DFT results

compound & symmetry & method & remark & total spin moment [μB per formula unit] \\
\hline
Sr$_2$Pd$_6$Ge & C2/m, monoclinic & revTPSS & - & 0.00 \\
ZrTi$_2$Sb & Cmcm, orthorhombic & r²SCAN & - & 0.00 \\
aluminum antimonate & I4$_1$md, tetragonal & r²SCAN+rVV10 & - & 0.00 \\
AgGeSeS$_2$ & C2/m, monoclinic & r²SCAN+rVV10 & - & 0.43 \\
strontium titanate & Ima2, orthorhombic & r²SCAN & - & 0.00 \\
γ-sodium molybdate & - & r²SCAN & - & 0.00 \\
BaCuScS3 & Cmcm & r²SCAN & - & 0.00 \\
Dy$_3$Ni$_6$Ga$_2$ & Im$\bar{3}$m, cubic & r²SCAN+rVV10 & 4f moments left out & 0.00 \\